Calculated properties

Formula; Space group; Functional; Result
NbPtSi; P4/nmm; hybrid DFT (HSE06); heat of formation -0.78 eV per atom
NiOsF6; R-3; r2SCAN+U; "magnitude of ms(Ni) with SOC 1.73 Bohr magnetons; magnitude of ms(Os) with SOC 0.94 Bohr magnetons"
Ba2CdPuS5; Cmc2_1; r2SCAN+rVV10; "Ba 5p orbital occupancy per atom 6.0; Ba 5p-band center vs. VBM (occupied states) -11.87 eV; Cd 4d orbital occupancy per atom 10; Cd 4d-band center vs. VBM (occupied states) -7.68 eV; Pu 6d orbital occupancy per atom 2.4; Pu 5f orbital occupancy per atom 5.1"
HfGeSi2O8; Immm; DFT (PBEsol); bulk modulus 251 GPa